DFT (r2SCAN) run on Mg2PdCu3 (No. 166), (01-12)-oriented surface finished: surface energy γ = 1.41 J/m²
DFT (r2SCAN) run on Pd6In2B (Fm-3m), (110) surface finished: surface energy γ = 1.50 J/m²
DFT (r2SCAN) run on MnFe2Co3 (No. 123), (103)-oriented surface finished: surface energy γ = 2.68 J/m²
DFT (r2SCAN) run on fluorite-type PtSn2 (No. 225), (111)-oriented surface finished: surface energy γ = 0.56 J/m²
DFT (r2SCAN) run on Pr3Rh7Pd2 (No. 166), (02-21)-oriented surface finished: surface energy γ = 1.81 J/m²
r2SCAN+U run on CrWF6 (No. 148), (11-20)-oriented surface, terminated by F over F and F finished: surface energy γ = 0.83 J/m²
DFT (r2SCAN) run on Ta4NbW4 (I4/mmm), (211) surface finished: surface energy γ = 3.21 J/m²
r2SCAN+rVV10 run on ScHg2Sn (No. 63), (110)-oriented surface finished: surface energy γ = 0.77 J/m²
DFT (r2SCAN) run on Rb2Ge2S5 (No. 15), (310)-oriented surface finished: surface energy γ = 0.18 J/m²
r2SCAN+rVV10 run on YGa3Te6 (No. 163), (11-20)-oriented surface finished: surface energy γ = 0.35 J/m²
HISS run on Ag5Sn (No. 12), (010)-oriented surface, 8.8 Å thick (remark: doubtful: it includes the strain energy of another functional's geometry) finished: surface energy γ = 0.83 J/m²
DFT (r2SCAN) run on wurtsalt ZnZrN2 (P3m1), (10-12) surface finished: surface energy γ = 1.42 J/m²